Calculated properties

Formula; Space group; System; Method; Intrinsic resistivity at 300 K [μΩ cm]
orthorhombic RuW2MoC4; Pmm2; same cell size and shape as TaW2MoC4; PBEsol; 29.9